Computed values

| formula | space group | system | functional | result |
|---|---|---|---|---|
| CaPt2B | P6222 | - | r2SCAN meta-GGA | solar absorption efficiency of a flat surface 44 %; −Re(ε)/Im(ε) at a wavelength of 633 nm 0.00; R(633 nm) 54 %; daylight transmittance at a film thickness of 10 nm 25 %; polarization contrast in reflectance at 633 nm 9 points; ω_p,mid/ω_p,max (principal values) 0.59 |
| lithium aluminum hexafluoride | R3 | - | r2SCAN meta-GGA | high-frequency dielectric constant 1.95; frequency of the softest optical mode at the Brillouin-zone center 165 cm⁻¹; maximum zone-center phonon frequency with LO-TO splitting 729 cm⁻¹ |
| CaAuP | P-6m2 | - | r2SCAN meta-GGA | density 7.06 g/cm^3; energy above the convex hull of competing phases 27 meV atom⁻¹; cohesive energy 3.95 eV per atom; D(E_F) 0.26 per eV per atom |
| NiAs-type AuSn | - | (11-20) plane strained biaxially by +2% | RPBE | density of states N(E) averaged over approximately E_F ± 0.2 eV 0.324 states/eV per atom; average band velocity magnitude at E_F 11.41 10⁵ m/s |